At the r²SCAN level, Sc4NiRu in P4/mmm shows a ρ × λ (worst axis) of 38.9 ×10⁻¹⁶ Ω m².
According to r²SCAN, Ca₂PdAl₃ in No. 194 has a ρ × λ (worst axis) of 21.7 ×10⁻¹⁶ Ω m².
At the r²SCAN level, Ni₅ZnAl₂ in No. 139 shows a ρ × λ (worst axis) of 20.1 ×10⁻¹⁶ Ω m².
According to r²SCAN, YRuGe in No. 62 has a ρ × λ (worst axis) of 29.2 ×10⁻¹⁶ Ω m².